When RuAg₄O₅ in P1̄ is calculated with r²SCAN, the unit cell volume is 270.4 Å³, the number of formula units Z is 2 and the volume per atom is 13.52 Å³.
We ran DFT-LDA on Au₅Pd₄ in C2/m and found that its cell volume (18 atoms) is 279.1 Å³.
We ran GGA-PBEsol on Y2InGaO6 in P-6m2 and found that its cell volume V is 132.1 Å³ and its number of formula units Z is 1.
When VFe₃O₆ in R32 is calculated with r2SCAN+U, the conventional cell volume (hexagonal axes) is 612.0 Å³, the number of atoms in the cell is 60 and the volume per atom is 10.20 Å³.
When CaTiPt2Al in I-4m2 is calculated with HISS, the unit cell volume is 191.4 Å³ and the number of formula units Z is 2.
When Pb3CdSe4 in R-3m is calculated with GGA-PBEsol, the unit cell volume (hexagonal axes) is 642.0 Å³ and the number of atoms in the cell is 24.
We ran r²SCAN on B₇N₄P₃ in I4̄m2 and found that its volume of the conventional unit cell is 228.0 Å³ and its number of formula units Z is 2.
We ran r²SCAN on In₂ZnTe₂Se₂ in C2 and found that its cell volume is 434.3 Å³ and its number of formula units Z is 2.